Calculated properties

[DD-RSH-CAM] columbite-type MgV2O6 (Pbcn), O vacancy, site 8d at 0.08 0.12 0.6 (remark: further charges may be stable): (+2/+1) CTL above the VBM = 2.05 eV, (+2/+1) CTL below the CBM = 2.44 eV
[r2SCAN+rVV10] Fm-3m Rb2S(111) on Fm-3m Li2O(111): work of interfacial separation = 0.29 J m-2, minimum atom–atom distance between film and substrate = 2.56 Å, interfacial dipole energy = -0.79 eV
[r2SCAN+rVV10] CaSb4O4(SO4)2(OH)2·2H2O (C2/c): DOS effective mass m*_DOS (holes) = 7.5 m0, effective density of states for holes at room temperature = 5.2e+20 cm⁻³, splitting of the top two valence bands = 0.01 eV
[r2SCAN] PrZnSbO (P4/nmm, #129): O c-axis RMS displacement at 298 K = 0.100 Å, root-mean-square displacement of oxygen perpendicular to the c axis at 298 K = 0.083 Å
[r2SCAN] Co-Ga compound Co₂Ga₃ (P-3m1, #164): saturation magnetization = 0.23 T, degree of spin polarisation at the Fermi energy = -43 %
[r2SCAN] Y-Ni-Ga compound Y₆NiGa₂ (P-62m, #189): average partial charge on yttrium by Bader partitioning = 1.19 e, average partial charge on nickel by Bader partitioning = -2.72 e, average partial charge on gallium by Bader partitioning = -2.21 e
[HSE06] Ta-Zn compound TaZn₂ (Fd-3m, #227): formation energy from the elements = -0.10 eV atom⁻¹
[r2SCAN] manganese niobium telluride (MnNb₂Te₄) (C2/m, #12): NN Mn–Te separation = 2.76 Å, NN Nb–Te separation = 2.77 Å